First-principles data

When VW₄C₅ in P6̄m2, #187 is calculated with DFT (PBEsol), the unit cell volume is 100.9 Å³ and the number of atoms in the cell is 10.
We ran r2SCAN+rVV10 on MgI₂ (magnesium iodide) in Pbcn, #60 and found that its unit cell volume (12 atoms) is 400.9 Å³.
When Ta₅Cr in P3̄m1, #164 is calculated with r2SCAN meta-GGA, the unit cell volume is 102.1 Å³, the number of atoms in the cell is 6 and the volume per atom is 17.02 Å³.
When HfTiCN in P3m1 is calculated with DFT (PBE), the unit cell volume is 45.98 Å³ and the number of formula units Z is 1.
We ran DFT (PBEsol) on Na5AuBrCl3 in Cm and found that its unit cell volume (Z = 2) is 472.3 Å³ and its volume per atom is 23.62 Å³.
We ran DFT (PBEsol) on alpha-cristobalite germanium oxide and found that its unit cell volume (12 atoms) is 178.2 Å³ and its volume per atom is 14.85 Å³.
When SnWSe₄ in P2/m, #10 is calculated with r2SCAN+rVV10, the unit cell volume (6 atoms) is 144.8 Å³.
We ran r2SCAN+U+rVV10 on WICl₂ in Cmcm, #63 and found that its unit cell volume is 946.9 Å³ and its number of atoms in the cell is 32.
We ran HSEsol on Cs₄Li₄Cu₂Ga₂Se₅S₃ in C2, #5 and found that its unit cell volume (80 atoms) is 1935 Å³ and its volume per atom is 24.19 Å³.
We ran SevenNet-l3i5+D3(BJ) (machine-learned potential) on SrCaSn₂O₆ in P4/mmm, #123 and found that its unit cell volume is 134.2 Å³, its number of formula units Z is 1 and its volume per atom is 13.42 Å³.
When purple plague (Al2Au) in Fm-3m is calculated with EAM (force field), the unit cell volume (Z = 4) is 238.5 Å³.
When Bi2O2S in P-3m1 is calculated with TM, the unit cell volume (5 atoms) is 92.03 Å³.
We ran vdW-DF-cx on MgAg₂Cd in Fm3̄m, #225 and found that its unit cell volume is 287.7 Å³ and its number of formula units Z is 4.
We ran r2SCAN meta-GGA on Au₂InTe₆ in P3̄1m, #162 and found that its unit cell volume (9 atoms) is 248.8 Å³.
We ran r2SCAN+D3(BJ)+SOC on ScZr₂MgN in P4/mmm, #123 and found that its unit cell volume (5 atoms) is 90.27 Å³ and its volume per atom is 18.05 Å³.
When RbNa₂AuO₂ in Pnnm, #58 is calculated with r2SCAN meta-GGA, the unit cell volume is 224.5 Å³, the number of formula units Z is 2 and the volume per atom is 18.71 Å³.
We ran r2SCAN meta-GGA on NaCaTa2O4F in P-6c2 and found that its unit cell volume (Z = 6) is 663.1 Å³.
We ran r2SCAN meta-GGA on Bi₅Cu₄S₁₀ in C2/m, #12 and found that its unit cell volume is 837.1 Å³ and its number of formula units Z is 2.
We ran DFT (PBEsol) on Hf₃TiC₄ in Pmmm, #47 and found that its unit cell volume is 93.49 Å³ and its number of formula units Z is 1.
When AgAlI₄ in I4̄2m, #121 is calculated with HSE06+D3, the unit cell volume is 439.7 Å³, the number of atoms in the cell is 12 and the volume per atom is 36.64 Å³.
We ran DFT (PBE) on Si₃C in P2₁/m, #11 and found that its unit cell volume (Z = 2) is 124.6 Å³.
When Cs₂OsO₄ in Pnma, #62 is calculated with r2SCAN meta-GGA, the unit cell volume (28 atoms) is 645.1 Å³ and the volume per atom is 23.04 Å³.
When Zn₅OTe₄ in I4̄, #82 is calculated with DFT (PBEsol), the unit cell volume (20 atoms) is 473.7 Å³.
When LaZnC in C2/m, #12 is calculated with DFT (PBEsol), the unit cell volume is 232.8 Å³ and the number of formula units Z is 4.
We ran PET-OMAD-S (machine-learned potential) on SnGe5SeTe5 in Cm and found that its unit cell volume is 630.9 Å³ and its number of atoms in the cell is 24.
We ran r2SCAN meta-GGA on SrTiCl₆ in R3̄m, #166 and found that its unit cell volume (hexagonal axes) is 785.6 Å³ and its number of formula units Z is 3.
We ran r2SCAN meta-GGA on GdCuAl₄Ge₂ in R3̄m, #166 and found that its unit cell volume (hexagonal axes) is 453.7 Å³ and its number of formula units Z is 3.
When TiTaWCo in F4̄3m, #216 is calculated with HSE06 hybrid DFT, the unit cell volume (Z = 4) is 239.0 Å³.
We ran BEEF-vdW on PbAu₂ZnGa in P3m1, #156 and found that its unit cell volume is 119.3 Å³, its number of formula units Z is 1 and its volume per atom is 23.86 Å³.
When Y3Rh2ZnAu2 in Ama2 is calculated with PET-MAD-S 1.6 (machine-learned potential), the unit cell volume (Z = 4) is 657.9 Å³.
We ran r2SCAN+rVV10 on Na₂PuBr₅ in Cmcm, #63 and found that its unit cell volume (Z = 4) is 1122 Å³.
When ZrO₂ (zirconium oxide) in Pnma, #62 is calculated with DFT (PBEsol), the unit cell volume (12 atoms) is 252.3 Å³.